| formula | system | theory | remark | result |
|---|---|---|---|---|
| substitutional P on Ge or Si sites at the Ge/Si(111) interface | 1.95×10¹⁴ per cm² | DFT (r2SCAN) | - | ΔE$_{seg}$ (bulk Si → interface) 0.02 eV; ΔE$_{seg}$ (bulk Ge → interface) -0.33 eV; solute energy difference (germanium interior minus silicon interior) 0.35 eV |
| oxygen interstitial at the NiSi(100)/Si(111) interface | 1.3×10¹⁴ per cm² | DFT (r2SCAN) | another sort of site lies lower; the contact is strongly strained; an idealized interface; this method failed its lab check | ΔE$_{seg}$ (bulk Si → interface) -0.37 eV; energy of segregation to the interface from within NiSi -2.69 eV; impurity energy in bulk NiSi relative to bulk silicon 2.33 eV |
| In impurity on a mixed (Ge,Si) site at the interface between C49-TiSi$_{2}$(010) and Si$_{0.5}$Ge$_{0.5}$(001) | 1.62×10¹⁴ per cm² | DFT (r2SCAN) | a nearly equal site gives another shift; an idealized interface; this method failed its lab check | energy of segregation to the interface from within Si$_{0.5}$Ge$_{0.5}$ -0.96 eV; segregation energy from bulk C49-TiSi$_{2}$ -1.34 eV; ΔE(Si$_{0.5}$Ge$_{0.5}$ → C49-TiSi$_{2}$) for the dopant, bulk to bulk 0.38 eV |